[r²SCAN+rVV10] Rb6AuBr3Cl2 (C2/m): calculated minimum direct band gap with spin-orbit coupling = 3.71 eV
[r²SCAN+rVV10] Ca2TeI2 (P-3m1): calculated minimum direct band gap with spin-orbit coupling = 3.47 eV
[DFT-r2SCAN] PtIn6Ga2O8 (Fm-3m): calculated minimum direct band gap with spin-orbit coupling = 0.91 eV
[r²SCAN+rVV10] SnGeO3 (P21/c): calculated minimum direct band gap with spin-orbit coupling = 2.29 eV
[r²SCAN+rVV10] KAuSe₅ (Ibam, #72): calculated minimum direct band gap with spin-orbit coupling = 1.22 eV
[r²SCAN+rVV10] Hg₂SICl (C2/m, #12): calculated minimum direct band gap with spin-orbit coupling = 1.40 eV
[r²SCAN+rVV10] KLiPtCl₆ (P312, #149): calculated minimum direct band gap with spin-orbit coupling = 2.24 eV
[r²SCAN+rVV10] RaLaCuTe₃ (Cmcm, #63): calculated minimum direct band gap with spin-orbit coupling = 1.19 eV
[r²SCAN+rVV10] Rb₃Tl₃SrBr₈ (R-3m, #166): calculated minimum direct band gap with spin-orbit coupling = 3.83 eV
[r²SCAN+rVV10] K₂PdBi₂ (Cmcm, #63): calculated minimum direct band gap with spin-orbit coupling = 0.61 eV
[DFT-r2SCAN] CsRbK₂Sb₂O₅ (Cm, #8): calculated minimum direct band gap with spin-orbit coupling = 3.32 eV
[DFT-r2SCAN] Ac₂MgHfS₆ (P2₁/c, #14): calculated minimum direct band gap with spin-orbit coupling = 2.50 eV
[r²SCAN+rVV10] RbLaSnSe₃ (P2₁/m, #11): calculated minimum direct band gap with spin-orbit coupling = 1.23 eV
[r²SCAN+rVV10] AlTe (P-6m2): calculated minimum direct band gap with spin-orbit coupling = 2.12 eV
[r²SCAN+rVV10] RbAuBr₂Cl (I4/mmm, #139): calculated minimum direct band gap with spin-orbit coupling = 0.31 eV
[r²SCAN+rVV10] Cs₂Mg₃Te₄ (Ibam, #72): calculated minimum direct band gap with spin-orbit coupling = 2.97 eV